Calculated properties

Calculations on NaCaTiCl6 (C2/c, #15) with r2SCAN+U+rVV10 yield a volume magnetization μ_0M of 0.052 T.

Calculations on CoVS2 (Pnma, #62) with r²SCAN yield a volume magnetization μ_0M of 0.005 T and a Fermi-level spin polarization of 90 %.